Calculated properties

Compound & Method & Result \\
\hline
VN(100) grown on PtTe$_2$(0001) & r2SCAN+rVV10 & work of separation 0.71 J/m²; shortest distance across 2.87 Å; contact potential -0.80 eV \\
CaZrO$_3$(010) grown on La$_4$Ti$_3$O$_{12}$(10$\bar{1}$4) & r2SCAN+rVV10 & work of separation 1.73 J/m²; shortest distance across 1.96 Å; interface dipole 0.353 eV \\
HfTe$_3$(001) grown on Nb$_4$AlC$_3$(0001) & r2SCAN+rVV10 & work of separation 2.18 J/m²; shortest distance across 2.71 Å; contact potential 0.39 eV \\
P63/mmc Mg(0001) on P-3m1 Ta2C(0001), fit 2 & r2SCAN+rVV10 & work of separation 3.05 J/m²; shortest distance across 2.95 Å; contact potential -1.19 eV \\
Pm-3m BaSnO3(100) on P63/mmc MoSe2(0001) & r2SCAN+rVV10 & work of separation 0.537 J/m²; shortest distance across 2.96 Å; interface dipole 0.493 eV \\
Pm-3m HfIr3(110) on Fm-3m HfC(100) & r2SCAN+rVV10 & work of separation 3.58 J/m²; shortest distance across 2.07 Å; contact potential 0.607 eV \\
NiAl(110) grown on hexagonal La(0001) & r2SCAN+rVV10 & work of separation 2.57 J/m²; shortest distance across 2.74 Å; contact potential 1.48 eV \\
Sb$_2$Te$_2$Se(0001) grown on CaZnF$_4$(112) & r2SCAN+rVV10 & work of separation 0.271 J/m²; shortest distance across 3.07 Å; interface dipole -0.354 eV \\